Calculations on trigonal Sr3Al2MoO9 (P-3m1) with DFT (PBEsol) yield a unit-cell volume of 168.4 Å³ and a number of atoms in the cell of 15.
With r2SCAN meta-GGA, we obtain for trigonal BaLuPd2P2 (P-3m1) a unit-cell volume of 126.0 Å³ and a number of formula units Z of 1.
Calculations on trigonal cadmium hydroxide (Cd(OH)2) (P-3m1) with r²SCAN+D4 yield a unit-cell volume (Z = 1) of 48.95 Å³.
Calculations on trigonal ordered Mg0.5Zn0.5Se (P3m1) with MACE-MPA-0 (machine-learned potential) yield a unit-cell volume (8 atoms) of 203.7 Å³.
With HSE06 hybrid DFT, we obtain for monoclinic La4PdPS2 (P2/m) a unit-cell volume (Z = 1) of 212.7 Å³.
Calculations on cubic Ta2WRu (Fm-3m) with M06-SX yield a unit-cell volume of 261.4 Å³ and a number of atoms in the cell of 16.
Calculations on orthorhombic SnSiGe2 (Pmm2) with DFT (PBE) yield a unit-cell volume of 103.4 Å³, a number of formula units Z of 1 and a volume per atom of 25.85 Å³.
Calculations on monoclinic diphosphorus trisulfide (P2S3) (P21/c) with r²SCAN+D3(BJ) yield a unit-cell volume (Z = 4) of 449.1 Å³.
With TM, we obtain for orthorhombic Be2SeS (Cmmm) a unit-cell volume of 259.2 Å³, a number of formula units Z of 4 and a volume per atom of 16.20 Å³.
With HSE06+D3, we obtain for monoclinic C6H9BrN2S2 (C2/c) a unit-cell volume (Z = 8) of 1857 Å³.
With mBEEF, we obtain for tetragonal W5TiAl2 (P-4m2) a unit-cell volume of 120.2 Å³ and a number of atoms in the cell of 8.
Calculations on hexagonal Na2NbVS4 (P-6m2) with r2SCAN meta-GGA yield a unit-cell volume (8 atoms) of 137.7 Å³ and a volume per atom of 17.21 Å³.
Calculations on orthorhombic ScRhNiIn (Imm2) with DFT (PBEsol) yield a unit-cell volume (Z = 2) of 124.5 Å³.
Calculations on trigonal NbIn7S2 (P-3m1) with r2SCAN meta-GGA yield a unit-cell volume of 488.4 Å³, a number of formula units Z of 2 and a volume per atom of 24.42 Å³.
Calculations on orthorhombic Sc2InGaN4 (Ima2) with PET-OMat-S (machine-learned potential) yield a unit-cell volume (32 atoms) of 457.1 Å³.
Calculations on hexagonal germanium dioxide (GeO2) (P6322) with PET-OMat-S (machine-learned potential) yield a unit-cell volume of 217.4 Å³ and a number of formula units Z of 4.
Calculations on monoclinic TcRhSi2 (P21) with r2SCAN meta-GGA yield a unit-cell volume (8 atoms) of 106.2 Å³.
With HSE06+D3, we obtain for tetragonal Ag2HgSiSe4 (I-42m) a unit-cell volume of 395.5 Å³ and a number of formula units Z of 2.
With r2SCAN meta-GGA, we obtain for Ir2MgGa (Fm-3m) a unit-cell volume of 224.8 Å³ and a number of formula units Z of 4.
With DFT-LDA, we obtain for Te (P3121) a unit-cell volume of 93.00 Å³, a number of atoms in the cell of 3 and a volume per atom of 31.00 Å³.
With r²SCAN+U, we obtain for cubic Ni2HfO4 (Fd-3m) a unit-cell volume (56 atoms) of 629.4 Å³.
With MACE-MPA-0 (machine-learned potential), we obtain for Pt3Ge (C2/m) a unit-cell volume (16 atoms) of 248.9 Å³.
Calculations on orthorhombic TaNb2Mo3 (Cmmm) with r²SCAN+rVV10 yield a unit-cell volume (Z = 2) of 198.5 Å³.
With r2SCAN meta-GGA, we obtain for tetragonal Gd2ThMg (P4/mmm) a unit-cell volume of 120.2 Å³, a number of formula units Z of 1 and a volume per atom of 30.06 Å³.
With DFT (PBE), we obtain for trigonal InGa2BP4 (P3m1) a unit-cell volume (8 atoms) of 158.4 Å³.
Calculations on hexagonal Ti6GaAs2 (P-62m) with DFT (PBEsol) yield a unit-cell volume of 141.6 Å³, a number of formula units Z of 1 and a volume per atom of 15.74 Å³.
With r2SCAN meta-GGA, we obtain for SrHfSe3 (I4/mcm) a unit-cell volume (20 atoms) of 535.2 Å³.
Calculations on cubic PtAuAl2 (Fm-3m) with EAM (force field) yield a unit-cell volume of 260.9 Å³ and a number of atoms in the cell of 16.
With r²SCAN+rVV10, we obtain for tetragonal Zn4SbPI2 (I-4) a unit-cell volume of 444.3 Å³ and a number of formula units Z of 2.
Calculations on orthorhombic InGaTe2 (Pnma) with r²SCAN+rVV10 yield a unit-cell volume of 526.1 Å³ and a number of formula units Z of 4.
Calculations on MgZnO2 (Pm) with SevenNet-0 (machine-learned potential) yield a unit-cell volume of 197.1 Å³, a number of formula units Z of 4 and a volume per atom of 12.32 Å³.
Calculations on hexagonal ThBeSi (P-6m2) with DFT (PBEsol) yield a unit-cell volume (Z = 1) of 55.74 Å³ and a volume per atom of 18.58 Å³.